Calculated properties

| Formula | Space group | Theory | Conventional cell volume [Å³] | Number of atoms in the cell |
|---|---|---|---|---|
| GeSSe | No. 24 | MACE-MPA-0 (machine-learned potential) | 323.1 | 12 |